## pyrochlore Hg2O7Ta2
r²SCAN results
volume of the unit cell: 1152 Å³
number of formula units Z: 8
volume per atom: 13.09 Å³

## Cr2O8PbSr (space group I-4m2)
PET-OMAD-S (machine-learned potential) results
volume of the unit cell (Z = 2): 368.6 Å³
volume per atom: 15.36 Å³

## K2MoCl4Br2 (space group C2/m)
r²SCAN results
volume of the unit cell: 518.6 Å³
number of formula units Z: 2

## Ag7NbO24S6 (space group R-3)
r²SCAN results
volume of the unit cell (hexagonal axes, 114 atoms): 1557 Å³

## Ac3Pd12S16Th (space group Fm-3)
r²SCAN results
volume of the unit cell: 2543 Å³
number of formula units Z: 4
volume per atom: 19.87 Å³

## ordered Cd0.6Hg0.4S (space group R3m)
Stillinger-Weber (force field) results
volume of the unit cell (hexagonal axes): 748.6 Å³
number of atoms in the cell: 30

## AgIn2NiPd2 (space group P3m1)
PET-MAD-S 1.6 (machine-learned potential) results
volume of the unit cell (6 atoms): 97.60 Å³
volume per atom: 16.27 Å³

## CuF9K3Ni2 (space group C2/m)
r2SCAN+U results
volume of the unit cell (Z = 2): 389.4 Å³